- MnScInS₃ (Pnma): DFT-r2SCAN AFM–PM transition temperature TN 99 K, magnetic ordering temperature in the mean-field approximation 290 K, Curie-Weiss temperature θCW -361 K, energy width of the spin-wave spectrum 33 meV
- RbDy₂CuS₄ (Cmcm): r²SCAN shifted to the HSE06 gap (remark: 4f levels left out) calculated absorption edge offset above Eg 0.58 eV, photon energy at which the direct absorption coefficient reaches 10 μm⁻¹ 3.71 eV, direct optical absorption coefficient α at λ = 589 nm 0.00 per μm, photovoltaic efficiency limit of a 0.5 μm film from direct optical transitions 9.8 %
- Ca₂Mg(PO₄)₂·2H₂O (P1̄): DFT-r2SCAN C24 5.1 GPa, C25 0.9 GPa, C26 16.1 GPa, C34 8.2 GPa, C35 -6.5 GPa, C36 -0.6 GPa
- BaAgF₆ (P1̄): DFT-r2SCAN ratio of bulk modulus to shear modulus 1.93, vl 3.72 km s⁻¹, shear sound velocity 2.06 km s⁻¹, average acoustic velocity 2.30 km s⁻¹, Debye temperature θD 281 K, minimum lattice thermal conductivity 0.74 W/mK